Q: What does PBEsol give for Cs2HgF6 (Fm-3m)?
A: The cell volume (Z = 4) is 747.3 Å³ and the volume per atom is 20.76 Å³.

Q: What does r2SCAN give for the calcium carbide Ca2C (C2/m, #12)?
A: The unit cell volume is 355.7 Å³ and the number of atoms in the cell is 12.

Task: estimate the r2SCAN result for Mg2AlSi (Amm2).
Answer: conventional cell volume (Z = 2) 159.3 Å³

Task: estimate the r2SCAN result for TaNbMn2 (Fm-3m).
Answer: conventional cell volume 226.6 Å³, number of formula units Z 4 and volume per atom 14.16 Å³